DFT results

According to r2SCAN, tetragonal Sc₂IrO₆ (P4₂/mnm, No. 136) has a vibrational entropy (50 K) of 7.2 J/(mol K), a vibrational entropy (100 K) of 32.4 J/(mol K), a vibrational entropy (200 K) of 98.1 J/(mol K), a vibrational entropy (298 K) of 158.4 J/(mol K), a vibrational entropy (600 K) of 291.6 J/(mol K) and a vibrational entropy (1000 K) of 401.4 J/(mol K).